hafnium tantalum niobium carbide HfTaNbC3 (#12), dilute-limit Cu incorporation | r²SCAN | heat of solution of Cu 3.11 eV | heat of solution of Cu at saturation 3.11 eV | change of volume by one atom of Cu 8.7 Å³ | excess of the heat at saturation over that from the element 0.00 eV
titanium tungsten boride TiWB2 (#63), dilute-limit Cu incorporation | r²SCAN | heat of solution of Cu 1.54 eV | heat of solution of Cu at saturation 1.54 eV | change of volume by one atom of Cu -2.1 Å³ | excess of the heat at saturation over that from the element 0.00 eV
titanium tungsten carbide Ti3WC4 (#166), dilute-limit Cu incorporation | r²SCAN | heat of solution of Cu 3.36 eV | heat of solution of Cu at saturation 3.36 eV | change of volume by one atom of Cu 8.9 Å³ | excess of the heat at saturation over that from the element 0.00 eV
Co-Ru compound CoRu (#51), dilute-limit Cu incorporation | r²SCAN | heat of solution of Cu 0.36 eV | heat of solution of Cu at saturation 0.36 eV | change of volume by one atom of Cu 1.4 Å³ | excess of the heat at saturation over that from the element 0.00 eV